DFT results

half-Heusler NiErSb, T/K = 600 by r2SCAN meta-GGA → frequency below which heat is carried (50%) 67 cm-1, frequency below which heat is carried (90%) 146 cm-1
Co3RhTe8 in C2/m by r2SCAN+rVV10 → elastic constant (C46) 9.7 GPa
trigonal InScSrBr6 in P-31c by r2SCAN+rVV10 → field gradient Vzz (Sr) 2.36 ×10²¹ V/m², field gradient's asymmetry (Sr) 0.00, quadrupole coupling size (Sr) 17.4 MHz, highest NQR line (Sr) 2.90 MHz, field gradient Vzz (Sc) -0.173 ×10²¹ V/m², field gradient's asymmetry (Sc) 0.00
triclinic C18H34MgN4O14 in P-1 by r2SCAN+rVV10 → field gradient Vzz (Mg) -0.84 ×10²¹ V/m², field gradient's asymmetry (Mg) 0.83, quadrupole coupling size (Mg) 4.02 MHz, highest NQR line (Mg) 1.09 MHz
orthorhombic RhNiO2 in Pmmm by r2SCAN+U → states at the Fermi level 0.44 per eV per atom
tetragonal CaCs2I4 in I4/mmm, +1.6% biaxial strain parallel to (001) by r2SCAN meta-GGA → lowest optical phonon at the zone centre (negative if imaginary) 15.59 cm⁻¹, mean electronic relative permittivity 2.888, long-wavelength refractive index (mean over directions) 1.700, birefringence (extraordinary less ordinary index) -0.006
trigonal Ti2ZrSr3O9 in P-3m1 by HSE06 hybrid DFT → calculated smallest direct gap 3.984 eV, hole mass (harmonic mean over directions) 1.137 m_e
orthorhombic NpZnCsS3 in Cmcm by r2SCAN+rVV10 → nearest neighbours (Zn–S) 2.30 Å, nearest neighbours (Np–S) 2.81 Å, nearest neighbours (Cs–S) 3.51 Å
monoclinic Ir3ZrRhBi3O14 in C2/m by r2SCAN meta-GGA → shear modulus 96 GPa, Young's modulus 250 GPa
orthorhombic Sr3Ni2CmO8 in Amm2 by r2SCAN+U → energy of formation -2.4 eV/atom
rock-salt holmium arsenide (100)/tetragonal hafnium oxide (001) interface by r2SCAN+rVV10 with HSE06 band edges (remark: this method failed a lab check: a barrier's change between two metals on one substrate; 4f levels left out) → electron barrier 1.24 eV, hole barrier 5.07 eV
rhombohedral PaRbS2 in R-3m by r2SCAN+rVV10 → nearest neighbours (Pa–S) 2.80 Å, nearest neighbours (Rb–S) 3.28 Å